Computed values

formula; symmetry; functional; distance to the convex hull [meV per atom]; cohesive energy [eV/atom]; density ρ [g/cm^3]; energy of formation including the spin-orbit interaction [eV/atom]
In2Sn2S5; C2/m; r2SCAN+rVV10; 85; 3.64; 4.62; -0.570
NpCaRbBr6; #163; r2SCAN+rVV10; 49; 3.92; 4.05; -2.022